r²SCAN predicts that CaMg4Tl2Ge (space group P4/mmm) has a total moment μ_tot of 0.00 μB per formula unit. r²SCAN gives Y3Pd2Pt4In3 (space group P-3m1) a total moment μ_tot of 0.00 μB per formula unit. r²SCAN gives Zn2Fe(CN)6 (space group P-31m) a total moment μ_tot of 0.00 μB per formula unit. BEEF-vdW gives Co2Cu2NiAg (space group Amm2) (remark: another spin order may be lower) a total moment μ_tot of 3.87 μB per formula unit. GGA-PBEsol predicts that Hf2Mn3Fe (space group R-3m) (remark: other calculations of this phase find no net moment) has a total moment μ_tot of 3.27 μB per formula unit. r2SCAN+rVV10 gives Si4O7(OH)2 (space group P21) a total moment μ_tot of 0.00 μB per formula unit. r2SCAN+U predicts that TlCuO (space group P21/c) has a total moment μ_tot of 0.00 μB per formula unit. r²SCAN predicts that Na2Ni2TeO6 (space group C2/m) has a total moment μ_tot of 0.00 μB per formula unit. LDA gives PuSn3 (space group Pm-3m) (remark: not the ground state) a total moment μ_tot of 5.34 μB per formula unit. r²SCAN gives Na2Li3B5O10 (space group I-4) a total moment μ_tot of 0.00 μB per formula unit. r2SCAN+rVV10 gives MnNiCl2Br2 (space group C2/m) (remark: another spin order may be lower) a total moment μ_tot of 7.00 μB per formula unit. r²SCAN gives Mn3Fe3Ga2 (space group Pmmm) a total moment μ_tot of 0.00 μB per formula unit. r2SCAN+rVV10 gives Zr3GaO (space group Cmcm) a total moment μ_tot of 0.00 μB per formula unit. r2SCAN+U gives VSi2B2O8 (space group P-3) a total moment μ_tot of 0.00 μB per formula unit. r²SCAN gives Sr2Ag2O3 (space group Fdd2) a total moment μ_tot of 0.00 μB per formula unit. GGA-PBE predicts that HfMo2 (space group P63/mmc) has a total moment μ_tot of 0.00 μB per formula unit. r2SCAN+rVV10 predicts that Zn15GeTe16 (space group I-43m) has a total moment μ_tot of 0.00 μB per formula unit. r2SCANh predicts that AlP (space group Pbca) has a total moment μ_tot of 0.00 μB per formula unit. r²SCAN gives Ta12S7 (space group P2/c) a total moment μ_tot of 0.00 μB per formula unit. r²SCAN gives Ti13In3 (space group Amm2) a total moment μ_tot of 1.47 μB per formula unit. r²SCAN predicts that NbNi (space group R-3m) (remark: the magnetic order is undecided) has a total moment μ_tot of 0.3 μB per formula unit. GGA-PBEsol predicts that CrCoNi2S4 (space group P-42m) (remark: another spin order may be lower) has a total moment μ_tot of 2.08 μB per formula unit. GGA-PBE gives Cs4Ag2O (space group I4/mmm) a total moment μ_tot of 0.00 μB per formula unit. HSE gives langasite-type Ba3Ga3NbSi2O14 a total moment μ_tot of 0.00 μB per formula unit.